Simulation summary

- Na2BiAuCl6 (P1): r2SCAN+rVV10 mean electron effective mass 1.30 electron masses
- chalcopyrite AgGaS2: TASK mean electron effective mass 0.23 electron masses
- ZrMo2O8 (P-3m1), at 1.5 GPa: LDA mean electron effective mass 0.84 electron masses
- Bi2CN2O2 (P-3m1): HSE (remark: doubtful) mean electron effective mass 0.65 electron masses
- ReAlSi (P4/nmm): r²SCAN (remark: doubtful) mean electron effective mass 0.49 electron masses
- rhombohedral Li4TbHo3Te8 (R-3m): r2SCAN+rVV10 mean electron effective mass 0.40 electron masses
- cubic RbPbRhF6 (F-43m), at 6 GPa: HSE mean electron effective mass 0.74 electron masses
- MgSiO3 post-perovskite: r²SCAN mean electron effective mass 0.40 electron masses
- Cd4Hg2Se2Te3S (C2): r2SCAN+D3(BJ) mean electron effective mass 0.06 electron masses
- monoclinic ordered Mg1.5Cd0.5OS (C2): r2SCAN+rVV10 mean electron effective mass 0.26 electron masses
- GaCrSe3 (Cmc21): r2SCAN+rVV10 mean electron effective mass 6.40 electron masses
- Tl2TaSBr5 (I4mm): r²SCAN mean electron effective mass 1.10 electron masses
- LiMgMoF6 (P-31c): r2SCAN+U mean electron effective mass 46.00 electron masses
- trigonal ScInPbCl6 (P312): GGA-PBEsol mean electron effective mass 3.20 electron masses
- orthorhombic InAsO3 (Pnma): r2SCAN, without spin-orbit coupling, over all directions mean electron effective mass 0.88 electron masses
- scheelite-type HfGeO4: r2SCAN, without spin-orbit coupling, over all directions mean electron effective mass 0.89 electron masses
- rhombohedral Cs2Rb2CdP2 (R-3m): r2SCAN+rVV10 mean electron effective mass 0.31 electron masses
- monoclinic C16H11BrO (P21/c), at 3 GPa: rev-vdW-DF2 (remark: doubtful) mean electron effective mass 5.40 electron masses
- monoclinic RbTmGeTe3 (P21/m): r2SCAN+rVV10 mean electron effective mass 0.34 electron masses
- orthorhombic Na3Am2(BO3)3 (Amm2): r²SCAN mean electron effective mass 12.00 electron masses
- monoclinic NHS2O4Cl2 (P21/c): r2SCAN+rVV10 mean electron effective mass 1.70 electron masses
- monoclinic C15H10CdO6 (P2/c): r2SCAN+rVV10 mean electron effective mass 7.30 electron masses
- CdBi2O4 (C2/m): HSE (remark: doubtful) mean electron effective mass 0.79 electron masses
- orthorhombic BaLaAgS3 (Cmcm): r2SCAN+rVV10 mean electron effective mass 0.82 electron masses